Compound & Space group & Functional & Result \\
\hline
PuNa₄O₅ & I4/m & r2SCAN meta-GGA & unit cell volume (20 atoms) 256.4 Å³; volume per atom 12.82 Å³ \\
hafnium germanate & Cmmm & PET-OMAD-S (machine-learned potential) & unit cell volume (Z = 2) 131.0 Å³; volume per atom 10.92 Å³ \\
zinc-blende aluminum nitride & - & PBEsol+D3(BJ) & unit cell volume (8 atoms) 82.57 Å³ \\
GaScN₂ & P4/mmm & r2SCAN meta-GGA & volume of the conventional unit cell 42.43 Å³; number of atoms in the cell 4 \\
Cs3Bi & P63/mmc & DFT (PBEsol) & volume of the conventional unit cell 414.0 Å³; number of atoms in the cell 8 \\
InCdMg & F4̄3m & HSE12s & unit-cell volume 307.8 Å³; number of atoms in the cell 12 \\
wurtzite SnC & P63mc & PET-OMAD-S (machine-learned potential) & unit-cell volume 63.78 Å³; number of formula units Z 2 \\
LiMgPdSn-type CoFeVSi & - & DFT (PBE) & unit cell volume 180.3 Å³; number of formula units Z 4; volume per atom 11.27 Å³ \\
Mn2PdBi2 & P3m1 & r2SCAN+rVV10 & unit cell volume 111.6 Å³; number of atoms in the cell 5 \\
HfCs₂Cl₄Br₂ & C2/m & r2SCAN+D3(BJ) & volume of the conventional unit cell 574.3 Å³; number of formula units Z 2 \\
thallium bismuth telluride & R3̄m & DFT-LDA & unit cell volume (hexagonal axes) 387.4 Å³; number of atoms in the cell 12 \\
Al8P5Sb3 & Pm & DFT (PBEsol) & volume of the conventional unit cell 373.4 Å³; number of formula units Z 1 \\
TiVTa₂C₂ & P3m1 & MACE-MPA-0 (machine-learned potential) & volume of the conventional unit cell (6 atoms) 77.79 Å³ \\
gallium(II) sulfide & P6₃mc & PET-OMat-S+D3(BJ) (machine-learned potential) & cell volume (16 atoms) 343.0 Å³; volume per atom 21.44 Å³ \\
Ni₃CoSe₂S₂ & Cmm2 & r2SCAN meta-GGA & unit-cell volume 279.7 Å³; number of atoms in the cell 16 \\
MgKSbCl₆ & P312 & DFT (PBEsol) & unit cell volume 264.5 Å³; number of atoms in the cell 9 \\